formula  symmetry  functional  result
CaAl2Ge2  P-3m1, #164  PET-MAD-S 1.6 (machine-learned potential)  unit cell volume 107.8 Å³; number of formula units Z 1
Li2CoCl4  Cmmm  GGA-PBE  unit cell volume (28 atoms) 544.9 Å³
MnZrO3  R3c, #161  r²SCAN+U+rVV10  unit cell volume (hexagonal axes) 363.6 Å³; number of atoms in the cell 30; volume per atom 12.12 Å³
indium nitride  -  GGA-PBEsol  unit cell volume (4 atoms) 61.64 Å³